CsNa3PbO4 (P-1, #2)
functional: r2SCAN
E_above_hull: 0.0 meV/atom
cohesion energy: 3.44 eV atom⁻¹
calculated density: 4.84 g/cm3
energy of formation including the spin-orbit interaction: -1.411 eV atom⁻¹

CdTe (111)B/rhombohedral MoS2 (0001)
functional: r²SCAN+rVV10
interfacial work of separation: 0.33 J/m²
smallest cross-interface atomic separation: 2.99 Å
interfacial dipole: 0.22 eV

TiNb4O5 (P4/mmm)
functional: PBEsol with the coupling to phonons
electronic heat capacity coefficient γel: 10.98 mJ/(mol K²)

La3Mo4O16F (P-1, #2), F_O, site 2i at 0.45 0.83 0.0
functional: r²SCAN with HSE06 band edges
number of unpaired electrons per defect of charge +1: 0.00
number of unpaired electrons per defect of charge 0: 1
number of unpaired electrons per defect of charge -1: 0.00

Fm-3m ScB12(111) on Fm-3m Cu(111)
functional: r²SCAN+rVV10
smallest cross-interface atomic separation: 2.08 Å

SrNiPuO6 (C2/c, #15)
functional: r²SCAN+U
absolute value of eQV_zz/h at the nickel nucleus: 13.8 MHz
frequency of the uppermost Ni NQR line: 6.95 MHz

Tl2MgVF6 (Fm-3m)
functional: r²SCAN+U
main component Vzz of the EFG tensor at Tl: 0.00 ×10²¹ V/m²
main component Vzz of the EFG tensor at Mg: 0.00 ×10²¹ V/m²
main component Vzz of the EFG tensor at V: 0.00 ×10²¹ V/m²
main component Vzz of the EFG tensor at F: 5.82 ×10²¹ V/m²
(Vxx − Vyy)/Vzz at the F site: 0.00

Tl2HgThBr6 (R3, #146)
functional: r²SCAN+rVV10
nearest-neighbour Th–Br distance: 2.84 Å
nearest-neighbour Tl–Br distance: 3.23 Å
nearest-neighbour Tl–Hg distance: 3.43 Å

potassium metazirconate (Pnma, #62)
functional: r2SCAN
main component Vzz of the EFG tensor at K: 1.50 ×10²¹ V/m²
(Vxx − Vyy)/Vzz at the K site: 0.43
absolute value of eQV_zz/h at the potassium nucleus: 2.19 MHz
frequency of the uppermost K NQR line: 1.13 MHz
main component Vzz of the EFG tensor at Zr: 7.82 ×10²¹ V/m²
(Vxx − Vyy)/Vzz at the Zr site: 0.92

LaAu11Sn (C2/m, #12)
functional: r2SCAN
unscreened free-carrier plasma energy ħω_p: 4.26 eV
smallest principal value of unscreened ħω_p: 3.82 eV
−Re(ε)/Im(ε) at a wavelength of 633 nm: 0.81
solar absorptance αs (opaque): 32 %
T_vis of a 10 nm film: 31 %
width of the energy range where the principal components of Re ε differ in sign: 0.00 eV

MgMnGe2O6 (C2/c, #15), at 300 K
functional: r²SCAN+U
intragrain lattice thermal conductivity along a for a grain size of 100 nm: 4.3 W/m·K
lattice thermal conductivity κL of an individual 100 nm crystallite along the b axis: 3.5 W/m·K
intragranular κ_lat along the c axis (grain size 100 nm): 6.4 W/m·K

Rh3PtSn4 (Pm)
functional: r2SCAN
elastic stiffness C46: -1.8 GPa